Calculated properties

In3Ga2AlN6 (space group Cm, monoclinic) by GFN1-xTB (tight binding) -> conventional cell volume 356.9 Å³, number of atoms in the cell 24
BaNb10SiO19 (space group P6_3, hexagonal) by r2SCAN meta-GGA -> cell volume 759.5 Å³, number of atoms in the cell 62, volume per atom 12.25 Å³